First-principles data

Q: What does a fit to the RPA's screening (on r2SCAN's bands) give for BaSrHfSnO6 [F-43m]?
A: The screening parameter μ is 1.44 Å⁻¹.